Simulation summary

SrHfZr2N4 [R3m]
functional: r2SCAN
bulk modulus B: 208 GPa

BaY₂F₈ (BYF) [#12]
functional: r2SCAN
bulk modulus B: 89 GPa

Co₆Y₁₂Si [#204]
functional: r2SCAN
bulk modulus B: 57 GPa

NiLa₂As [#62]
functional: r2SCAN
bulk modulus B: 63 GPa

PtRh₄Cr [#47]
functional: r2SCAN
bulk modulus B: 248 GPa

TcBaO₃ [#221]
functional: PBEsol
bulk modulus B: 190 GPa

ordered GaSb₀.₁₂₅As₀.₈₇₅ [#216]
functional: r2SCAN
bulk modulus B: 69 GPa

La2ZnO4 [Cmce]
functional: r2SCAN
bulk modulus B: 135 GPa